Calculated properties

PtSrBa (space group P3m1, no. 156)
functional: r2SCAN+rVV10
net moment μ<sub>net</sub> of the free-standing layer: 0.32 μB per formula unit
layer thickness between outermost atomic planes: 3.21 Å
relaxation strain of the exfoliated layer: 0.5 %
interlayer distance in the bulk crystal: 7.28 Å
shortest interatomic distance between layers: 4.73 Å

PaHSeCl (space group R3m)
functional: r2SCAN+rVV10
net moment μ<sub>net</sub> of the free-standing layer: 1 μB per formula unit
layer thickness between outermost atomic planes: 3.58 Å
relaxation strain of the exfoliated layer: 0.0 %
interlayer distance in the bulk crystal: 6.55 Å
shortest interatomic distance between layers: 3.74 Å